Simulation summary

Calculations on V2WFe (P4/mmm) with r2SCAN yield a d(log moment)/d(log volume) of 3.07 and an inverse volume compressibility of 184 GPa.
With r2SCAN, we obtain for Sc8IrGa2 (C2/m) a d(log moment)/d(log volume) of 0.61 and an inverse volume compressibility of 76.5 GPa.
Calculations on Rh5Fe3 (Cmmm) with r2SCAN yield a d(log moment)/d(log volume) of 0.66 and an inverse volume compressibility of 220 GPa.
Calculations on ordered MnAs0.75P0.25 (Pmm2) with r2SCAN yield a d(log moment)/d(log volume) of 0.87 and an inverse volume compressibility of 66.8 GPa.
With r2SCAN, we obtain for CrFeB (Fmmm) a d(log moment)/d(log volume) of 2.15 and an inverse volume compressibility of 229 GPa.
Calculations on GaRhBa2 (R3m) with r2SCAN+rVV10 yield a d(log moment)/d(log volume) of -7.92 and an inverse volume compressibility of 17.4 GPa.
Calculations on Y2Ni2GeSi (P-6m2) with r2SCAN yield a d(log moment)/d(log volume) of -6.84 and an inverse volume compressibility of 99.5 GPa.
With r2SCAN, we obtain for Gd4IrIn (F-43m) a d(log moment)/d(log volume) of 0.07 and an inverse volume compressibility of 64.9 GPa.
With r2SCAN, we obtain for NiPd2 (Immm) a d(log moment)/d(log volume) of 0.21 and an inverse volume compressibility of 185 GPa.
Calculations on V3Mn2Ga2 (R-3m) with r2SCAN yield a d(log moment)/d(log volume) of 1.73 and an inverse volume compressibility of 116 GPa.
Calculations on RuCo2Sr6O12 (C2/m) with r2SCAN+U yield a d(log moment)/d(log volume) of 0.64 and an inverse volume compressibility of 120 GPa.
Calculations on Ga2PtIrCo2Mn2 (P-4m2) with r2SCAN yield a d(log moment)/d(log volume) of 0.62 and an inverse volume compressibility of 189 GPa.